DFT results

Formula; Space group; Method; Result
Co7Ni2Cu; P3m1, #156; CHGNet 0.3.0 (machine-learned potential); unit cell volume (10 atoms) 109.2 Å³
Hf3ZrO8; I-42m, #121; MACE-MPA-0 (machine-learned potential); "unit cell volume 273.7 Å³; number of atoms in the cell 24"
Mg2GaBiO6; R3, #146; r2SCAN; "unit cell volume (hexagonal axes) 328.1 Å³; number of atoms in the cell 30"
AgTaO3; R-3c, #167; LDA; "unit cell volume (hexagonal axes) 347.3 Å³; number of formula units Z 6"
Ru6Ge2Si; P-62m, #189; PET-OMat-S (machine-learned potential); "unit cell volume (9 atoms) 124.0 Å³; volume per atom 13.77 Å³"
WHf2S5Te; P3m1, #156; LDA; "unit cell volume 179.3 Å³; number of formula units Z 1"
RhSb2Se8; P-1, #2; PBEsol; "unit cell volume 256.4 Å³; number of atoms in the cell 11"
LaAu2Li2; I4/mmm, #139; PBEsol; "unit cell volume 205.4 Å³; number of atoms in the cell 10"
Cs4PmAc3S8; R-3m; r2SCAN+rVV10; "unit cell volume (hexagonal axes, Z = 3) 1611 Å³; volume per atom 33.56 Å³"
VSn; P213; r2SCAN+SOC; unit cell volume (Z = 4) 141.3 Å³
Sc2InYN4; P4mm; PBEsol; unit cell volume (8 atoms) 98.96 Å³
CuAu-ordered GaAlN2; -; r2SCAN-L; "unit cell volume 43.70 Å³; number of atoms in the cell 4; volume per atom 10.93 Å³"